First-principles data

Calculations on Ba₃AsOCl (space group #11) with r2SCAN+rVV10 shifted to the HSE06 gap yield a calculated energy difference ΔE (absorption onset minus band gap) of 0.00 eV, a photon energy hν at the 10 per micron onset of direct absorption of 2.90 eV, an α_direct at λ = 589 nm of 0.00 per μm and an ideal PCE at 0.5 μm absorber thickness (direct transitions only) of 19.4 %.